First-principles data

Crystal; Symmetry; Case; Theory; Remark; Result; expt.
monoclinic Ag2Ba2S2Se; C2/m; -; DFT-PBEsol; doubtful; "average ε∞ 7.296; isotropically averaged refractive index n(λ → ∞) 2.701"; -
monoclinic Ni6PtCoSi8; Pm; -; DFT-PBEsol; -; electronic DOS in a window of about ±0.4 eV centered on the Fermi energy 0.274 states/eV per atom; -
monoclinic SnIrCa4; C2/c; -; DFT-r2SCAN; -; formation energy -0.53 eV/atom; -
orthorhombic CoLaGe2; Cmcm; -; DFT-r2SCAN; -; cell volume per atom 19.2 Å³ per atom; -
Ag(001) on Ta2C(01−12) (anti-CdI2 structure); -; -; r2SCAN+rVV10; -; "work of interfacial separation per unit area 2.65 J m-2; metal–substrate work of adhesion Wa (not exceeding 2σ_metal) 2.59 J m-2; contact angle 0 degrees; interfacial distance 1.85 Å"; -
rock-salt sodium chloride; Fm-3m; -; optB86b-vdW; -; "elastic stiffness coefficient c33 59.1 GPa; elastic stiffness coefficient c44 12.7 GPa; elastic stiffness coefficient c66 12.7 GPa"; C44 = 12.8 GPa (293 K), C66 = 12.8 GPa (single crystal)
hexagonal Fe3CrSc2; P63/mmc; -; DFT-r2SCAN; -; electronic DOS at the Fermi energy 0.70 per eV per atom; -
trigonal Zn2MgP2; P-3m1; temperature: 600, bands: hse06, carriers: electrons, doping: 19; AMSET without the carriers' screening of phonons (r2SCAN's bands fitted to HSE06's, with spin-orbit coupling); -; "AMSET thermopower at n = 10¹⁹ cm⁻³ and T = 600 K -344 μV K⁻¹; AMSET power factor at 600 K and optimal electron doping 27.7 μW/(cm K²); peak n-type thermoelectric power factor S²σ at 600 K along the most favorable axis, from AMSET 35.1 μW/(cm K²); best-to-worst-axis S²σ ratio at 600 K from AMSET, at the electron concentration that maximizes the best-axis S²σ 2.6; peak n-type ZT at 600 K with an assumed lattice thermal conductivity 0.90"; -